Within r2SCAN+rVV10, a-ZnO–SnO$_2$ (51 mol% ZnO, 49 mol% SnO$_2$) (remark: a learned potential made the glass; this method failed its lab check; its conductivities tend to be low) is found to have a Allen-Feldman thermal conductivity at 300 K of 0.824 W/(m K) and a thermal diffusivity at 300 K of 0.318 mm²/s.